DFT results

PbSnTe2 (Pmmn)
functional: r2SCAN
conventional cell volume: 269.0 Å³
number of atoms in the cell: 8
volume per atom: 33.63 Å³

hexagonal Ti3Sn
functional: PBE
conventional cell volume (8 atoms): 144.0 Å³
volume per atom: 18.00 Å³